Calculated properties

Compound, Space group, Case, Functional, Remark, Result, experimental value
IrNi, P-3m1, -, DFT-LDA, -, D(E) averaged from about 0.2 eV below to about 0.2 eV above EF 1.566 states/eV per atom; ⟨vF⟩ 2.739 10⁵ m/s; spin polarization near EF -3.46 %; maximum site-projected spin moment 0.045 μ_B, -
Na3Nb4O8, P-6m2, -, r²SCAN, -, volumetric mass density 5.37 g/cm³; cohesive energy per atom 5.97 eV per atom; Fermi-level density of states 0.12 per eV per atom, -
TaWC, P3m1, -, GGA-PBE, -, net magnetic moment μ 0.00 μ_B/atom, -
SbOI, P4/nmm, -, "r2SCAN, averaged at 300 K", -, average hole effective mass 0.80 mₑ, -
InGaAl2N4, P3m1, "(11-20) surface, 8.1 Å film", GGA-PBE, -, calculated E_gap 1.28 eV, -
ScIrPd2H2, I4/mmm, -, GGA-PBEsol, -, volumetric mass density 11.28 g/cm³; Fermi-level density of states 0.23 per eV per atom, -
AgCuGa2Se4, I-4, -, r²SCAN, -, "electron DOS mass 0.09 mₑ; minimum directional electron effective mass 0.09 mₑ; maximum directional electron effective mass 0.10 mₑ; energy of the next band above the CBM at the same k-point, relative to the CBM 1.90 eV; m*_DOS,h 0.84 mₑ; mh* along the lightest direction 0.48 mₑ", -
TiIr (010), Cmcm, -, GGA-PBE, -, work function 4.60 eV, -
3C-SiC, F-43m, +5.4% [001]/[110] shear strain, GGA-PBEsol, -, average electron effective mass 0.29 mₑ, "unstrained SiC (zincblende, F-43m): electron mass = 0.31 m_e"
Hf2RuC, P63/mmc, -, GGA-PBEsol, -, min. optical phonon freq. at Γ (imag. as negative) 42.54 cm-1; phonon-limited in-plane resistivity ρab at 300 K 44.45 μΩ·cm; phonon resistivity ρph parallel to c at T = 300 K 25.13 μΩ·cm; electron-phonon coupling strength λ 0.768; mean free path of electrons at 300 K 3.454 nm, -
Hf2NiPt, Amm2, -, "r2SCAN, from the elastic constants", -, longitudinal sound velocity vl (polycrystalline average) 4.13 km s⁻¹; polycrystalline transverse sound velocity 1.91 km s⁻¹; elastic Debye temperature 243 K, -
3R-WS2, R3m, "sheet, 5 layers", DFT-LDA, -, cleavage energy 0.21 J m⁻², -
Co2NiB, I-4, -, r²SCAN, -, net magnetic moment μ 0.83 μ_B/atom, -
Ca2PbBi2O9 (0001), R-3, -, "G₀W₀@r2SCAN, with the vacuum from r2SCAN", -, surface G₀W₀ ionisation potential (IP) 8.63 eV; depth of the G0W0 quasiparticle conduction band edge below the vacuum level 5.82 eV, -
B2SO6, P6/mcc, -, PBE0, -, heat of formation -1.86 eV per atom, -
Eu2SnCl6, I4/mmm, -, r2SCAN+rVV10, the magnetic order is undecided, net magnetic moment μ 1.55 μ_B/atom, -
Y2Se, P-3m1, -, r²SCAN, -, heat of formation -1.35 eV per atom, -
CuMnO3, P-1, -, r2SCAN+rVV10, -, largest site-resolved magnetic moment 2.42 μ_B; μ_0M_s 0.49 T; magnetic energy difference ΔE = E_other − EFM (lowest-energy other order) 15.7 meV per magnetic atom, -
Li2HCl, R-3m, "(10-10) surface, 5.8 Å film", PBE+D3(BJ), -, surface electron affinity 1.28 eV, -
MnFe3Rh4, R-3m, -, r²SCAN, -, volumetric mass density 9.66 g/cm³; cohesive energy per atom 5.18 eV per atom; Fermi-level density of states 0.39 per eV per atom, -
NbBr5, P-1, -, "r2SCAN+rVV10, at 0 K, by one route", -, spontaneous electric polarisation (Ps) 0.0 μC cm⁻², -
Mo3ReSi8, P4/mmm, -, r²SCAN, -, modulus of rigidity 181.8 GPa; modulus of elasticity 430 GPa, -
Zr2N2ClBr, R3m, "two-dimensional structure, 2-layer stack", DFT-LDA, -, cleavage energy 0.21 J m⁻², -
SrBeAsH, P3m1, -, HSE, -, net magnetic moment μ 0.00 μ_B/atom, -